Simulation summary

1. C8H7BF4O2Si (space group P-1, No. 2): r²SCAN+rVV10 E_form -0.75 eV per atom
2. Y2CuAl3 (space group Cm, No. 8): HSE12s calculated Eg 0.00 eV
3. ZrNBr (zirconium nitride bromide) (space group R-3m, No. 166), point defect N_i, in the growth regime where the defect forms most readily: r²SCAN+rVV10 with HSE06 band edges (remark: further charges may be stable) formation energy in the +1 charge state with the Fermi level at the valence band maximum 3.32 eV, formation energy in the 0 charge state with the Fermi level at the valence band maximum 4.39 eV, formation energy in the -1 charge state with the Fermi level at the valence band maximum 5.35 eV, formation energy in the -2 charge state with the Fermi level at the valence band maximum 7.98 eV, formation energy in the -3 charge state with the Fermi level at the valence band maximum 9.51 eV
4. Pd2Au2Al (space group I4/mmm, No. 139): r2SCAN meta-GGA a 2.930 angstrom, c 18.21 angstrom, theoretical density 13.46 g/cm^3, mean nearest-neighbor separation 2.696 angstrom
5. Y2Ni3PdAs4 (space group P-4m2, No. 115): r2SCAN meta-GGA D(EF) 0.36 per eV per atom
6. FrGaCr2O8 (space group P-3): r²SCAN+U EFG Vzz (Fr) 6.12 ×10²¹ V/m², asymmetry parameter of the electric field gradient at Fr 0.00, EFG Vzz (Ga) -0.116 ×10²¹ V/m², asymmetry parameter of the electric field gradient at Ga 0.00, absolute value of eQV_zz/h at the gallium nucleus 0.478 MHz, highest nuclear quadrupole resonance frequency of gallium 0.239 MHz
7. zircon-type hafnium silicate, v_Si–H_i center: r2SCAN meta-GGA (remark: the host may rearrange around v_Si–H_i(+1); the host may rearrange around v_Si–H_i(0)) (1+/0) donor level above the valence band 1.23 eV
8. Sc2O2Se (space group P63/mmc), electrons: r²SCAN + SOC (PF/τ)_max (300 K) 7.7 ×10¹⁰ W/(m K² s), (PF/τ)_max (600 K) 20 ×10¹⁰ W/(m K² s), (PF/τ)_max (900 K) 34 ×10¹⁰ W/(m K² s)